DFT results

1. SnSe2 (Fdd2): HSE06+D3 net magnetic moment 0.00 μB/atom
2. BaGeF$_6$ (R$\bar{3}$m, no. 166): r²SCAN+rVV10 net magnetic moment 0.00 μB/atom
3. BaFeB (P4/nmm, no. 129): r²SCAN+rVV10 net magnetic moment 0.00 μB/atom
4. inverse spinel CoFe$_2$O$_4$ (Imma, no. 74): HSEsol net magnetic moment 0.43 μB/atom; vs expt.: CoFe2O4 (inverse spinel, Fd-3m): saturation moment per atom 0.529 μB (extrapolated to 0 K)